DFT results

formula  symmetry  method  result
orthorhombic MgFe<sub>2</sub>O<sub>4</sub>  Cmcm  r2SCAN+U  Mg-projected mean phonon frequency 260 cm⁻¹; Fe-projected mean phonon frequency 251 cm⁻¹; O-projected mean phonon frequency 429 cm⁻¹
zeta-Ti<sub>4</sub>N<sub>3</sub>  -  r2SCAN  Ti-projected mean phonon frequency 270 cm⁻¹; N-projected mean phonon frequency 538 cm⁻¹
orthorhombic Sr<sub>2</sub>ScGaO<sub>5</sub>  Ima2  r2SCAN  Sr-projected mean phonon frequency 137 cm⁻¹; Sc-projected mean phonon frequency 297 cm⁻¹; Ga-projected mean phonon frequency 251 cm⁻¹; O-projected mean phonon frequency 393 cm⁻¹
tetragonal K<sub>2</sub>PtH<sub>4</sub>  P4<sub>2</sub>/mnm  r2SCAN  K-projected mean phonon frequency 111 cm⁻¹; Pt-projected mean phonon frequency 80 cm⁻¹; H-projected mean phonon frequency 1090 cm⁻¹
β-MoB<sub>2</sub>  R-3m  r2SCAN  Mo-projected mean phonon frequency 232 cm⁻¹; B-projected mean phonon frequency 625 cm⁻¹
BaAlGeF  P4/nmm  r2SCAN  DOS-weighted average phonon frequency ω<sub>av</sub> 179 cm⁻¹; Debye temperature Θ<sub>D</sub> based on the mean phonon frequency ⟨ω⟩ 343 K; maximum phonon gap 12 cm⁻¹; zero-point vibrational energy 33.2 meV per atom; heat capacity per unit mass at constant volume and 298 K 0.363 kJ/(kg K)
V5Si3  P63/mcm  r2SCAN  V-projected mean phonon frequency 246 cm⁻¹; Si-projected mean phonon frequency 352 cm⁻¹
rhombohedral CsBiF<sub>6</sub>  R-3  r2SCAN  Cs-projected mean phonon frequency 58 cm⁻¹; Bi-projected mean phonon frequency 148 cm⁻¹; F-projected mean phonon frequency 270 cm⁻¹